First-principles data

[r2SCAN+rVV10] NiAs-type AlP [P6_3/mmc, No. 194]: unit cell volume (4 atoms) = 63.68 Å³, volume per atom = 15.92 Å³
[r2SCAN] LuHf2B6 [P6/mmm]: unit cell volume (Z = 1) = 92.25 Å³, volume per atom = 10.25 Å³
[r2SCAN] Ti5Ge3 [P63/mcm]: unit cell volume (Z = 2) = 256.3 Å³
[PBEsol] Cu2InBi [Pmm2]: unit cell volume (4 atoms) = 77.81 Å³